formula & space group & method & remark & result \\
\hline
orthorhombic TaNb2W6Al3 intermetallic & Immm & HSE06 & doubtful: it relaxed to a cell whose proportions differ from the given one's by over 8% & unit cell volume 388.3 Å³; number of formula units Z 2; volume per atom 16.18 Å³ \\
TaVS5 & Pm & PET-MAD-S 1.6 (machine-learned potential) & - & unit cell volume 146.4 Å³; number of formula units Z 1 \\
tetragonal Ru3P2 (ruthenium phosphide) & P-4m2 & r2SCAN & - & unit cell volume 69.60 Å³; number of formula units Z 1 \\
trigonal TaWSe2Te2 & P3m1 & r2SCAN+rVV10 & - & unit cell volume (Z = 1) 143.8 Å³; volume per atom 23.96 Å³ \\
tetragonal NiCuAs (nickel copper arsenide) & P4/nmm & SevenNet-l3i5 (machine-learned potential) & doubtful: it relaxed to a cell whose proportions differ from the given one's by over 8% & unit cell volume 81.54 Å³; number of formula units Z 2; volume per atom 13.59 Å³ \\
orthorhombic ordered Ta1.5Nb0.5WAg & Pmm2 & PBEsol & - & unit cell volume 135.7 Å³; number of atoms in the cell 8; volume per atom 16.96 Å³ \\
ZrNbAl4 & P6/mmm & HISS+SOC & - & unit cell volume 101.4 Å³; number of formula units Z 1 \\
YGa & Cmcm & HSEsol & - & unit cell volume (Z = 4) 187.4 Å³; volume per atom 23.42 Å³ \\
tetragonal Ba2Cu3O6 (barium copper oxide) & P4_22_12 & r2SCAN & - & unit cell volume (Z = 2) 338.4 Å³; volume per atom 15.38 Å³ \\
hexagonal hafnium carbide & P6_3/mmc & PBE & - & unit cell volume 59.93 Å³; number of formula units Z 2 \\
Sr2TiSnO6 & Amm2 & MACE-MPA-0 (machine-learned potential) & - & unit cell volume 263.4 Å³; number of formula units Z 2 \\
rhombohedral Na3Ni2Al3Si14 (sodium nickel aluminum silicide) & R-3m & HSE06 & - & unit cell volume (hexagonal axes, Z = 6) 2520 Å³ \\